Task: estimate the DFT-r2SCAN result for a (20-1)-oriented surface of monoclinic Ba2UO2(PO4)2 [C2/m] (outermost layer Ba, subsurface O, from the bulk band edges).
Answer: surface ionization energy 5.64 eV

Task: estimate the DFT-r2SCAN result for a (001)-oriented surface of monoclinic MgWO4 (magnesium tungsten oxide) [P2/c] (outermost layer O, subsurface O, from the bulk band edges).
Answer: surface ionization energy 7.93 eV

Task: estimate the DFT-HSE06 result for a (010)-oriented surface of orthorhombic WO3 (tungsten(VI) oxide) [Pbcn] (outermost layer O, subsurface WO, from the bulk band edges).
Answer: surface ionization energy 9.13 eV

Task: estimate the DFT-r2SCAN result for a (100)-oriented surface of monoclinic Li2Te2O5 (lithium ditellurite) [P2_1/c].
Answer: surface ionization energy 5.94 eV

Task: estimate the DFT-HSE06 result for a (110)-oriented surface of rutile-type nickel(II) fluoride (outermost layer F, subsurface Ni2F2, from the bulk band edges).
Answer: surface ionization energy 9.49 eV

Q: What does DFT-PBEsol give for a (001)-oriented surface of wolframite-type magnesium molybdate [P2/c] (slab thickness = 4.9 Å)?
A: The surface ionization energy is 7.74 eV.

Task: estimate the r²SCAN+rVV10 result for a (110)-oriented surface of tetragonal MgZrN2 [I4_1/amd] (slab thickness = 4.7 Å).
Answer: surface ionization energy 3.72 eV

Task: estimate the DFT (LDA) result for the (001) surface of ZnGeO3 [Pnma] (10.0 Å film).
Answer: surface ionization energy 7.16 eV

Task: estimate the DFT-r2SCAN result for a (110)-oriented surface of fresnoite-type barium titanium germanate [P4bm] (outermost layer half a plane of O, subsurface Ba, from the bulk band edges).
Answer: surface ionization energy 6.21 eV

Task: estimate the DFT-r2SCAN result for a (010)-oriented surface of orthorhombic Y2Cu2O5 [Pnma] (outermost layer Y, subsurface 2 O, from the bulk band edges).
Answer: surface ionization energy 3.50 eV

Q: What does r²SCAN+U give for a (3-1-21)-oriented surface of rhombohedral MnTe6O13 [R-3]?
A: The surface ionization energy is 4.98 eV.

Task: estimate the DFT-r2SCAN result for a (110)-oriented surface of tetragonal GaRuSbO6 [P4_2nm] (outermost layer O (out of 3 O), subsurface 2 O (out of 3 O) and Ga2Ru2Sb2O6, from the bulk band edges).
Answer: surface ionization energy 6.48 eV